r²SCAN predicts that LiAlTa2WO10 [P-421m] has a unit cell volume (30 atoms) of 326.4 Å³.
mBEEF gives MoP4TaW2 [P3m1] a unit cell volume of 115.4 Å³ and a number of formula units Z of 1.